First-principles data

Formula  Space group  Case  Method  Result
2H graphite (carbon)  -  calculated at 300 K  r²SCAN+rVV10  median phonon group velocity (heat-carrying modes, κ_max direction) 7.8 km/s; median heat-carrier lifetime in the most thermally conductive direction 10 ps
orthorhombic barium yttrium sulfide BaY2S4  Pnma  calculated at 300 K  r²SCAN+rVV10  κ-weighted median phonon group velocity for transport along the least conductive direction 1.9 km/s; median heat-carrier lifetime in the least thermally conductive direction 21 ps
monoclinic NaVO2F2  P21  calculated at 300 K  r2SCAN meta-GGA  median phonon group velocity (heat-carrying modes, κ_max direction) 2.5 km/s; median heat-carrier lifetime in the most thermally conductive direction 0.62 ps
rhombohedral gallium(II) sulfide  R-3m  calculated at 600 K  r²SCAN+rVV10  κ-weighted median phonon group velocity for transport along the least conductive direction 1.6 km/s; median heat-carrier lifetime in the least thermally conductive direction 44 ps